First-principles data

* orthorhombic Co<sub>2</sub>Ga<sub>2</sub>La<sub>7</sub> (space group #65): r²SCAN L* (CIELAB colour) 80, a* 1, CIE b* 0.00, CIELAB chroma 1
* rhombohedral Ba<sub>3</sub>La<sub>3</sub>Te<sub>8</sub>Y (space group #166): r2SCAN+rVV10 L* (CIELAB colour) 51, a* 2, CIE b* -16, CIELAB chroma 16
* ThV2Al20 (space group Fd-3m): r²SCAN L* (CIELAB colour) 86, a* -1, CIE b* 6, CIELAB chroma 6
* tetragonal Ca<sub>4</sub>SrZn<sub>5</sub> (space group #123): r²SCAN L* (CIELAB colour) 80, a* -6, CIE b* -1, CIELAB chroma 6
* hexagonal Be<sub>9</sub>ScTc<sub>2</sub> (space group #194): r²SCAN L* (CIELAB colour) 80, a* -1, CIE b* 1, CIELAB chroma 1
* cubic VW (space group #221): r²SCAN L* (CIELAB colour) 80, a* 0.00, CIE b* 1, CIELAB chroma 1
* Zr2RuPd (space group P4/mmm): r²SCAN L* (CIELAB colour) 75, a* 5, CIE b* 7, CIELAB chroma 8
* tetragonal Ba<sub>2</sub>In<sub>7</sub>Pd (space group #115): r²SCAN L* (CIELAB colour) 81, a* 1, CIE b* 0.00, CIELAB chroma 2